Computed values

We ran r²SCAN on GaGeO₃ (P3̄1m, #162) and found that its cell volume is 125.1 Å³ and its number of atoms in the cell is 10. When Mo₃C₂Si (P6₃/mmc, #194) is calculated with r²SCAN, the cell volume is 143.5 Å³, the number of atoms in the cell is 12 and the volume per atom is 11.96 Å³. We ran r²SCAN on PbTh(BO3)2 (R-3) and found that its cell volume (hexagonal axes) is 422.4 Å³ and its number of atoms in the cell is 30. We ran PET-OMat-S (machine-learned potential) on Ti₄Ta₂CN (P3̄m1, #164) and found that its cell volume is 113.6 Å³, its number of formula units Z is 1 and its volume per atom is 14.19 Å³.